TaNb3Bi4 (space group Pmm2) by PET-OMAD-S (machine-learned potential) => unit-cell volume (8 atoms) 179.5 Å³
Zr5In3S (space group P63/mcm) by r²SCAN => unit-cell volume 385.6 Å³, number of formula units Z 2, volume per atom 21.42 Å³
Sn4S5 (space group P213) by r²SCAN+rVV10 => unit-cell volume 976.3 Å³, number of atoms in the cell 36
Si2GeSn (space group P-4m2) by LDA => unit-cell volume (4 atoms) 93.73 Å³